crystal, space group, case, method, result
monoclinic Au3In2Sb2, No. 12, -, DFT-r2SCAN, colour parameter L* 85; CIELAB a* -1; color parameter b* -1; C* 1
monoclinic Ag2La2O5, No. 12, "(100)-plane biaxial strain: -4.5%, cell clamped out of plane", r2SCAN+D4, electronic density of states near the Fermi level (within about 0.2 eV) 0.249 states/eV per atom; E_strain 71.55 meV/atom; average in-plane stress (tensile positive) -18.82 GPa
tetragonal In3Lu5O, No. 140, -, DFT-r2SCAN, elastic constant C11 138 GPa; elastic constant C12 31.5 GPa; elastic constant C13 47.6 GPa; elastic constant C33 111 GPa; elastic constant C44 62.7 GPa; elastic constant C66 52.2 GPa
orthorhombic AsC4Hf6, No. 63, -, DFT-r2SCAN, density of states at the Fermi energy including spin-orbit interaction 0.15 per eV per atom
orthorhombic ordered Sn0.125Ge0.625Si0.25, No. 35, "biaxial ε∥ = +1.5%, (001) plane", HISS+SOC, theoretical direct band gap 0.703 eV; E_strain 4.779 meV/atom; average in-plane stress (tensile positive) 2.181 GPa
cubic AgCuInY, No. 216, "neutral copper antisite on the silver site (Cu_Ag), 32 atoms/cell", OFR2, electronic density of states near the Fermi level (within about 0.4 eV) 0.375 states/eV per atom
Mn3Co20B6, Fm-3m, -, DFT-r2SCAN, bulk modulus B 201 GPa
tetragonal BiO8P2Y, No. 119, evaluated at temperature T = 600 K, DFT-r2SCAN, median mean free path of heat-carrying phonons 15 nm; median group velocity of heat-carrying phonons 3.0 km s⁻¹; thermal-conductivity-weighted median phonon lifetime 4.7 ps
orthorhombic CaO4Ti2, No. 62, -, r2SCAN+U, "density of states effective mass for electrons 5.2 m0; effective density of states at the conduction band edge at 300 K 3e+20 cm⁻³; gap to the next-higher conduction band in the same spin channel 0.00 eV; effective mass of a hole (m*h) 6.7 m0; m*_DOS,h 11 m0; 300 K effective density of valence-band states NV 9.2e+20 cm⁻³"
tetragonal LiMg2Pt5, No. 139, -, DFT-r2SCAN, bare Drude plasma energy 5.91 eV; smallest eigenvalue of the unscreened plasma frequency tensor 5.22 eV; first (lowest) plasmon energy 19.24 eV; plasmonic figure of merit −ε′/ε″ at 633 nm 0.27; absorptance averaged over the solar spectrum in the opaque limit 34 %; daylight transmission at 10 nm thickness 24 %
orthorhombic KRhS4U2, No. 63, -, DFT-r2SCAN, E_form -1.58 eV per atom
monoclinic C13H9BrOS, No. 4, -, r2SCAN+rVV10 shifted to the HSE06 gap, direct absorption edge (α = 1 μm⁻¹) 3.25 eV; theoretical energy difference ΔE (absorption onset minus band gap) 0.33 eV; direct absorption edge (α = 10 μm⁻¹) 3.25 eV; direct-transition absorption coefficient α(589 nm) 0.00 per μm; η_max of an ideal 0.5 μm thick solar cell (direct transitions only) 2.2 %